Simulation summary

* monoclinic Ba2CdO2Se2Zn (Pm): r2SCAN unit cell volume 377.2 Å³, number of atoms in the cell 16
* Ti5Co4Al (P4/mmm): PBEsol unit cell volume 133.7 Å³, number of formula units Z 1